First-principles data

compound; space group; theory; permittivity at 633 nm (ε1); permittivity at 633 nm (ε2)
SrRuPdSn2; P4/nmm; r2SCAN; -6.3; 15